Task: estimate the DFT-r2SCAN result for Mg4In5Ga in P4/mmm.
Answer: mean atoms-in-molecules (AIM) charge on Mg 1.42 e, mean atoms-in-molecules (AIM) charge on In -1.11 e and mean atoms-in-molecules (AIM) charge on Ga -0.11 e

Q: What does r2SCAN+rVV10 give for K3Ag2CdCl9 in P-3m1?
A: The mean atoms-in-molecules (AIM) charge on K is 0.90 e, the mean atoms-in-molecules (AIM) charge on Ag is 0.84 e, the mean atoms-in-molecules (AIM) charge on Cd is 1.21 e and the mean atoms-in-molecules (AIM) charge on Cl is -0.62 e.

Q: What does DFT-r2SCAN give for Cr4GaC2As in P-6m2?
A: The mean atoms-in-molecules (AIM) charge on Cr is 1.10 e, the mean atoms-in-molecules (AIM) charge on Ga is -0.45 e, the mean atoms-in-molecules (AIM) charge on C is -1.58 e and the mean atoms-in-molecules (AIM) charge on As is -0.79 e.

Q: What does r2SCAN+rVV10 give for HgGeSb2 in I-42d?
A: The mean atoms-in-molecules (AIM) charge on Hg is -0.16 e, the mean atoms-in-molecules (AIM) charge on Ge is 0.00 e and the mean atoms-in-molecules (AIM) charge on Sb is 0.08 e.

Q: What does r2SCAN+rVV10 give for SrCuAlTe3 in P21/m?
A: The mean atoms-in-molecules (AIM) charge on Sr is 1.46 e, the mean atoms-in-molecules (AIM) charge on Cu is 0.11 e, the mean atoms-in-molecules (AIM) charge on Al is 1.93 e and the mean atoms-in-molecules (AIM) charge on Te is -1.17 e.

Task: estimate the DFT-r2SCAN result for ScZn2Ge2 in Cmcm.
Answer: mean atoms-in-molecules (AIM) charge on Sc 1.49 e, mean atoms-in-molecules (AIM) charge on Zn -0.02 e and mean atoms-in-molecules (AIM) charge on Ge -0.72 e

Q: What does DFT-r2SCAN give for Zr4Co3Ir in Pmmm?
A: The mean atoms-in-molecules (AIM) charge on Zr is 1.44 e, the mean atoms-in-molecules (AIM) charge on Co is -1.22 e and the mean atoms-in-molecules (AIM) charge on Ir is -2.10 e.

Task: estimate the r2SCAN+U result for Cs2NaUBr6 in Fm-3m.
Answer: mean atoms-in-molecules (AIM) charge on Cs 0.89 e, mean atoms-in-molecules (AIM) charge on Na 0.87 e, mean atoms-in-molecules (AIM) charge on U 2.00 e and mean atoms-in-molecules (AIM) charge on Br -0.78 e

Task: estimate the DFT-r2SCAN result for CuP2 in P21/c.
Answer: mean atoms-in-molecules (AIM) charge on Cu 0.30 e and mean atoms-in-molecules (AIM) charge on P -0.15 e

Q: What does DFT-r2SCAN give for Y2Ni3PtSi4 in P-4m2?
A: The mean atoms-in-molecules (AIM) charge on Y is 1.74 e, the mean atoms-in-molecules (AIM) charge on Ni is -0.79 e, the mean atoms-in-molecules (AIM) charge on Pt is -1.75 e and the mean atoms-in-molecules (AIM) charge on Si is 0.16 e.

Task: estimate the DFT-r2SCAN result for ScTi2 in P-62m.
Answer: mean atoms-in-molecules (AIM) charge on Sc 1.06 e and mean atoms-in-molecules (AIM) charge on Ti -0.53 e

Q: What does r2SCAN+rVV10 give for PaOI in R-3m?
A: The mean atoms-in-molecules (AIM) charge on Pa is 2.00 e, the mean atoms-in-molecules (AIM) charge on O is -1.40 e and the mean atoms-in-molecules (AIM) charge on I is -0.60 e.

Task: estimate the r2SCAN+rVV10 result for GaBi in P21/m.
Answer: mean atoms-in-molecules (AIM) charge on Ga 0.03 e and mean atoms-in-molecules (AIM) charge on Bi -0.03 e

Task: estimate the DFT-r2SCAN result for RaBi6O4(PO4)4 in P-1.
Answer: mean atoms-in-molecules (AIM) charge on Ra 1.69 e, mean atoms-in-molecules (AIM) charge on Bi 2.06 e, mean atoms-in-molecules (AIM) charge on P 3.86 e and mean atoms-in-molecules (AIM) charge on O -1.47 e

Q: What does r2SCAN+rVV10 give for Ba2YTaS6 in R-3m?
A: The mean atoms-in-molecules (AIM) charge on Ba is 1.57 e, the mean atoms-in-molecules (AIM) charge on Y is 1.97 e, the mean atoms-in-molecules (AIM) charge on Ta is 2.26 e and the mean atoms-in-molecules (AIM) charge on S is -1.23 e.

Q: What does r2SCAN+U give for LiCu(SO4)(OH) in P21/m?
A: The mean atoms-in-molecules (AIM) charge on Li is 0.92 e, the mean atoms-in-molecules (AIM) charge on Cu is 1.30 e, the mean atoms-in-molecules (AIM) charge on H is 0.61 e, the mean atoms-in-molecules (AIM) charge on S is 4.09 e and the mean atoms-in-molecules (AIM) charge on O is -1.38 e.